crystal, symmetry, method, ideal solar conversion efficiency of a 0.5 micron thick PV cell without phonon-assisted absorption [%]
monoclinic CrP₅O₁₅, P2₁/m, r2SCAN+U+rVV10 shifted to the HSE06 gap, 27.6